First-principles data

[r2SCAN+rVV10] SrCaY2Se4 in P2/m: daylight transmittance of a 10 nm film = 88 %, width of the hyperbolic frequency range = 0.00 eV, average interband dielectric loss factor ε″ over the 800–2500 nm band = 3.1
[r2SCAN] tetragonal Sr3Ca12Mg in P4/mmm: daylight transmittance of a 10 nm film = 65 %, width of the hyperbolic frequency range = 0.00 eV, average interband dielectric loss factor ε″ over the 800–2500 nm band = 19
[r2SCAN] tetragonal NiAuAl4 in P4/mmm: daylight transmittance of a 10 nm film = 61 %, width of the hyperbolic frequency range = 0.00 eV, average interband dielectric loss factor ε″ over the 800–2500 nm band = 28
[r2SCAN+rVV10] rhombohedral Sr2NiGa in R3m: daylight transmittance of a 10 nm film = 49 %, width of the hyperbolic frequency range = 0.00 eV, average interband dielectric loss factor ε″ over the 800–2500 nm band = 23
[r2SCAN+rVV10] tetragonal CuAuTe2 in I-42d: daylight transmittance of a 10 nm film = 82 %, width of the hyperbolic frequency range = 0.00 eV, average interband dielectric loss factor ε″ over the 800–2500 nm band = 16
[r2SCAN] LaYS2 in R3m: daylight transmittance of a 10 nm film = 67 %, width of the hyperbolic frequency range = 0.00 eV, average interband dielectric loss factor ε″ over the 800–2500 nm band = 35
[r2SCAN] hexagonal Sc4SiC2S in P-6m2: daylight transmittance of a 10 nm film = 34 %, width of the hyperbolic frequency range = 0.57 eV, average interband dielectric loss factor ε″ over the 800–2500 nm band = 6.0
[r2SCAN] tetragonal KCo2S2 in I4/mmm: daylight transmittance of a 10 nm film = 51 %, width of the hyperbolic frequency range = 0.34 eV, average interband dielectric loss factor ε″ over the 800–2500 nm band = 3.5
[r2SCAN] trigonal AgTe2O6 in P-31m: daylight transmittance of a 10 nm film = 87 %, width of the hyperbolic frequency range = 0.55 eV, average interband dielectric loss factor ε″ over the 800–2500 nm band = 0.28
[r2SCAN+rVV10] trigonal TlAgBiBr6 in P-31c: daylight transmittance of a 10 nm film = 83 %, width of the hyperbolic frequency range = 0.00 eV, average interband dielectric loss factor ε″ over the 800–2500 nm band = 4.0
[r2SCAN] tetragonal TiTaN2 in P4/mmm: daylight transmittance of a 10 nm film = 46 %, width of the hyperbolic frequency range = 0.00 eV, average interband dielectric loss factor ε″ over the 800–2500 nm band = 9.7
[r2SCAN] orthorhombic Ca3YB24 in Cmmm: daylight transmittance of a 10 nm film = 76 %, width of the hyperbolic frequency range = 0.00 eV, average interband dielectric loss factor ε″ over the 800–2500 nm band = 2.3